With DFT-r2SCAN, we obtain for Y2TaIr3 (space group P63/mmc, #194) an ε″ (interband, 0.5 eV) of 76, an ε″ (interband, 0.75 eV) of 36, an ε″ (interband, 1 eV) of 21, an ε″ (interband, 1.25 eV) of 23, an ε″ (interband, 1.5 eV) of 21 and an ε″ (interband, 2 eV) of 23.
With DFT-r2SCAN, we obtain for SrPt2GaSi (space group P4/nmm) an ε″ (interband, 0.5 eV) of 81, an ε″ (interband, 0.75 eV) of 59, an ε″ (interband, 1 eV) of 38, an ε″ (interband, 1.25 eV) of 22, an ε″ (interband, 1.5 eV) of 16 and an ε″ (interband, 2 eV) of 11.
With r²SCAN with HSE06 band edges, we obtain for F on O's site in Ba2ScSbO6 (space group Fm-3m) (in the growth that favours it most) a defect formation energy at the valence band maximum (q = +1) of -2.01 eV, a defect formation energy at the valence band maximum (q = 0) of 2.15 eV and a defect formation energy at the valence band maximum (q = -1) of 5.91 eV.
Calculations on CaAl4S7 (space group Pmn21) with DFT-r2SCAN yield a ν of the strongest IR band of 448 1/cm, an IIR of the strongest band of 699 km/mol, a ΣI_IR of 5494 km/mol and a max. polar LO freq. of 544 1/cm.
With DD-RSH-CAM, we obtain for iron replacing copper (Fe(Cu)) in La3CuGeS7 (space group P63, #173) (remark: further charges may be stable) a (1+/2+) charge transition level above the VBM of 0.52 eV and a (1+/2+) charge transition level below the CBM of 2.53 eV.
Calculations on a-Se29Te25Ge23Sb23 with r²SCAN+rVV10 (remark: a learned potential made the glass; this method failed its lab check; its conductivities tend to be low) yield a thermal conductivity (Allen-Feldman, 600 K) of 0.154 W m-1 K-1.
With r²SCAN with HSE06 band edges, we obtain for oxygen replacing nitrogen (O(N)) in wurtzite-derived cadmium germanium nitride (Wyckoff 4a, (x, y, z) = (0.05, 0.59, 0.34), μi fixed by the compound's decomposition products) a defect formation energy at the valence band maximum (q = +1) of -1.79 eV and a defect formation energy at the valence band maximum (q = 0) of 0.46 eV.
With GW (G0W0 from HSE06), we obtain for NaLaO2 (sodium lanthanum oxide) (space group I41/amd, #141) a calculated lowest direct band-gap energy E_dir of 5.269 eV.
With r²SCAN+rVV10, we obtain for SrLaCuTe3 (space group Cmcm) a n(La 5d) per atom summed over filled states of 2.0, a n(La 4f) per atom summed over filled states of 0.2, a normalized first moment of the occupied La 4f projected density of states about the VBM of -1.26 eV, a n(Cu 3d) per atom summed over filled states of 9.8, a normalized first moment of the occupied Cu 3d projected density of states about the VBM of -1.92 eV and a n(Te 5s) per atom summed over filled states of 1.8.
Calculations on Pt3InGa2 (space group P6/mmm, #191) with DFT-PBEsol yield a heat of formation of -0.56 eV atom⁻¹.
Calculations on Ge3Hg3Se5Te (space group C2/m) with BLYP yield an electronic density of states near the Fermi level (within about 0.4 eV) of 0.259 states/eV per atom.
With DFT-r2SCAN, we obtain for HfTaNb4 (space group C2/m, #12) a G-modulus of 27.8 GPa, a Young modulus of 78.8 GPa, a Poisson's ratio (μ) of 0.42, a crystal density of 10.9 g/cm³, a bulk modulus −V(∂P/∂V) of 160 GPa and a Ranganathan–Ostoja-Starzewski anisotropy index of 1.6.
Calculations on HfZr (space group P-6m2, #187) with DFT-r2SCAN yield a hafnium electric field gradient (Vzz) of 11.3 ×10²¹ V/m², a quadrupole asymmetry parameter for hafnium of 0.00, a magnitude of the Hf quadrupole coupling constant of 918 MHz, a max. NQR freq. (Hf) of 197 MHz, a zirconium electric field gradient (Vzz) of 3.58 ×10²¹ V/m² and a quadrupole asymmetry parameter for zirconium of 0.00.
Calculations on ZnSeO3·H2O (space group P21/c) with r²SCAN+rVV10 and r²SCAN yield a Fröhlich polaron constant α of conduction electrons of 4.97, a polaron binding energy E_pol (electron) of 317 meV, a polaron-renormalized electron effective mass of 13 m0 and an average LO phonon energy of 60 meV.
With r²SCAN+rVV10, we obtain for LiTlBe2Cl6 (space group C2/c, #15) an energy above the convex hull of 52 meV atom⁻¹, a cohesion energy of 3.63 eV atom⁻¹, a crystal density of 3.06 g/cm³ and a formation energy E_f calculated with spin–orbit coupling (SOC) of -1.644 eV atom⁻¹.
With DFT-r2SCAN, we obtain for Cs3WH7 (space group Fmm2, #42) an atomic volume of 19.0 Å^3/atom.